Q: What does DFT-PBEsol give for L21 TaNi2Al (ε_biax = +0.5% in the (001) plane)?
A: The calculated band gap Eg is 0.00 eV.
When unstrained TaNi2Al (Heusler, Fm-3m) is measured, the band gap is 0 eV (a metal, no gap).

Q: What does CAM-B3LYP give for LiCdI3 [C2/m]?
A: The calculated band gap Eg is 6.74 eV.

Q: What does hybrid DFT (HSE06) give for Ni5Pt4 [C2/m]?
A: The calculated band gap Eg is 0.00 eV.

Q: What does CAM-B3LYP give for AlB3N4 [P-43m] (-1.5% strain applied along the [111] axis)?
A: The calculated band gap Eg is 8.28 eV.

Q: What does hybrid DFT (HSE06) give for Hg3BeTe4 [I-42m]?
A: The calculated band gap Eg is 0.86 eV.

Task: estimate the hybrid DFT (HSE06) result for BaSnV2O8 [P-3m1].
Answer: calculated band gap Eg 4.97 eV

Task: estimate the PBEsol+DMFT result for TiMoSTe3 [Cm].
Answer: calculated band gap Eg 0.00 eV

Q: What does r²SCAN+rVV10 give for Ca4N2Cl [R-3m]?
A: The calculated band gap Eg is 0.00 eV.

Task: estimate the DFT (r2SCAN) result for K2Cu4NiCoS5 [I-4m2].
Answer: calculated band gap Eg 0.00 eV

Q: What does hybrid DFT (HSE06) give for Pb5SSe3Te [R3m]?
A: The calculated band gap Eg is 0.73 eV.

Task: estimate the hybrid DFT (HSE06) result for CsRbGeOSeS [C2/m].
Answer: calculated band gap Eg 3.68 eV

Task: estimate the DFT (r2SCAN) result for DyCuSi [P63/mmc] (remark: 4f levels left out).
Answer: calculated band gap Eg 0.00 eV

Task: estimate the hybrid DFT (HSE06) result for Sr2HoReO6 [Fm-3m] (remark: 4f levels left out).
Answer: calculated band gap Eg 0.15 eV

Task: estimate the hybrid DFT (HSE06) result for Ba2CuF7 [C2/c].
Answer: calculated band gap Eg 2.93 eV

Task: estimate the hybrid DFT (HSE06) result for Ba3CaPa2O9 [P-3m1].
Answer: calculated band gap Eg 5.24 eV

Q: What does HSEsol give for the (10-10) facet of MgZn2F6 [P-31m] (thickness t = 8.8 Å)?
A: The calculated band gap Eg is 6.56 eV.

Q: What does DFT (LDA) give for Cu2GeO3 [Cc]?
A: The calculated band gap Eg is 0.18 eV.

Q: What does hybrid DFT (HSE06) give for the (010) facet of baddeleyite-type scandium oxyfluoride (thickness t = 7.7 Å)?
A: The calculated band gap Eg is 3.54 eV.

Task: estimate the DSH result for SrLuAgSe3 [C2/m].
Answer: calculated band gap Eg 2.02 eV

Task: estimate the hybrid DFT (HSE06) result for TlPmCdCl6 [P-31c] (remark: 4f levels left out).
Answer: calculated band gap Eg 4.57 eV

Task: estimate the r²SCAN+rVV10 result for Ba5Bi2O2 [P4/mmm].
Answer: calculated band gap Eg 0.48 eV

Q: What does DFT (r2SCAN) give for SrAlSn2 [P21/m]?
A: The calculated band gap Eg is 0.00 eV.

Q: What does HSEsol give for Zr5Cu2Al [I4/mmm]?
A: The calculated band gap Eg is 0.00 eV.

Q: What does hybrid DFT (HSE06) give for W2Cu3Zn [P4/mmm] (keeping the W2Ir3Zn lattice)?
A: The calculated band gap Eg is 0.00 eV.